derived from AFQMC on cohesion (with the RPA's size correction) gives Al2AsP in P-4m2 a correlation energy contribution to cohesion of 1.59 eV/atom.